## Li7 O6 Sb1 (space group R3)
hybrid DFT (HSE06) results
computed direct band gap: 5.75 eV
computed E<sub>g</sub> (with SOC): 5.68 eV
computed smallest same-k valence-to-conduction gap with SOC: 5.75 eV

## Bi1 Cu1 Na1 O6 Ta1 (space group R3)
hybrid DFT (HSE06) results
computed direct band gap: 2.07 eV
density ρ: 7.94 g cm⁻³
decomposition energy ΔE<sub>d</sub> (compound minus competing phases): 174 meV atom⁻¹

## C16H12N2S (space group P-1)
hybrid DFT (HSE06) results
computed direct band gap: 3.84 eV
computed E<sub>g</sub> (with SOC): 3.82 eV

## Sr3ZrTi2O9 (space group C2/m)
DFT (r2SCAN) results
computed direct band gap: 2.46 eV

## La2 O4 Sr1 (space group R-3m)
hybrid DFT (HSE06) results
computed direct band gap: 5.40 eV

## C4H5EuN2O7S (space group P21/c)
hybrid DFT (HSE06) results
computed direct band gap: 1.83 eV

## Ag2 Cl6 Pd1 Sr1 (space group P1)
hybrid DFT (HSE06) results
computed direct band gap: 2.54 eV
computed E<sub>g</sub> (with SOC): 2.44 eV

## C<sub>13</sub>H<sub>8</sub>N<sub>4</sub>S<sub>4</sub> (space group C2/c)
hybrid DFT (HSE06) results
computed direct band gap: 3.23 eV
computed E<sub>g</sub> (with SOC): 3.20 eV

## MgSnAsP (space group Cc)
hybrid DFT (HSE06) results
computed direct band gap: 1.69 eV

## C1 F1 Ga1 O3 (space group P2<sub>1</sub>)
r2SCAN+rVV10 results
computed direct band gap: 5.12 eV

## Cd2 S1 Se2 Zn1 (space group Cmc2<sub>1</sub>)
r2SCAN+rVV10 results
computed direct band gap: 1.47 eV

## Cl1 Hf1 S2 Tl1 (space group P2<sub>1</sub>/m)
hybrid DFT (HSE06) results
computed direct band gap: 2.15 eV
computed E<sub>g</sub> (with SOC): 2.13 eV
computed smallest same-k valence-to-conduction gap with SOC: 2.14 eV

## Cd1 Ge2 Sb4 Zn1 (space group I-4)
hybrid DFT (HSE06) results
computed direct band gap: 0.25 eV
computed E<sub>g</sub> (with SOC): 0.00 eV

## K2CrPuS4 (space group P2/m)
hybrid DFT (HSE06) results
computed direct band gap: 0.94 eV

## Cd1 Cu2 Ge1 S2 Se2 (space group C2)
hybrid DFT (HSE06) results
computed direct band gap: 1.20 eV

## K2 Mo3 Ni2 O12 (space group P2<sub>1</sub>/c)
hybrid DFT (HSE06) results
computed direct band gap: 4.45 eV